First-principles data

Compound & Space group & Case & Method & Surface electron affinity [eV] \\
\hline
KLiCu₂Cl₄(001) surface & #23 & t_film = 12.0 Å & HSE & 2.4 \\
cubic strontium hafnate(100) surface & - & outermost layer HfO₂, subsurface SrO, from the bulk band edges & HSE & 0.4 \\
Lu₂S₂Te(010) surface & #71 & t_film = 5.2 Å & HISS & 2.9 \\
KTi₂H₂F₁₁(001) surface & #2 & outermost layer F, subsurface K, from the bulk band edges & HSE & 4.2 \\